{"formula": "Na2PdSe2", "sg": "Cmc21", "xc": "r²SCAN", "ε∞": 7.27, "ionic dielectric constant": 5.20, "refraction index": 2.70, "optical birefringence": 1.061, "reflectance in the transparent region below the gap": 0.211, "electronic dipole polarizability [Å³ per formula unit]": 18.2}
{"formula": "ZnTa2O6", "sg": "P42/mnm", "case": "Re substituting for Ta, 1 in 8", "expt.": "undoped ZnTa2O6 (Pbcn): band gap = 4.36 eV", "xc": "OFR2", "computed largest Eg near the Fermi energy [eV]": 1.232, "computed E_LUMO − E_HOMO [eV]": 0.000}
{"formula": "ordered Ba0.75Sr0.25O", "sg": "Pm-3m", "xc": "r2SCAN+rVV10", "volume [Å³/atom]": 20.1}
{"formula": "CrMnGa", "sg": "I4mm", "xc": "r²SCAN", "absorptive part ε2 of the interband dielectric function averaged from 800 to 2500 nm": 32}
{"formula": "Zn2FeSbO6", "sg": "R3", "xc": "r2SCAN+U", "square root of the per-axis mean-square displacement (MSD) of Zn at 0 K [angstrom]": 0.043, "square root of the per-axis mean-square displacement (MSD) of Fe at 0 K [angstrom]": 0.039, "square root of the per-axis mean-square displacement (MSD) of Sb at 0 K [angstrom]": 0.028, "square root of the per-axis mean-square displacement (MSD) of O at 0 K [angstrom]": 0.054}
{"formula": "SrYAuTe3", "sg": "Cmcm", "xc": "r2SCAN+rVV10", "energy above the convex hull [meV atom⁻¹]": 13, "cohesive energy per atom [eV per atom]": 4.32, "volumetric mass density [g/cm3]": 6.94, "formation energy per atom including spin-orbit coupling [eV per atom]": -1.374}
{"formula": "KCu2MoBr8", "sg": "P-1", "xc": "r2SCAN+U+rVV10", "distance between the nearest copper and bromine atoms [angstrom]": 2.44, "distance between the nearest molybdenum and bromine atoms [angstrom]": 2.60, "distance between the nearest potassium and bromine atoms [angstrom]": 3.37}
{"formula": "Si5C", "sg": "Fmmm", "xc": "HSE", "computed VBM–CBM gap [eV]": 0.00}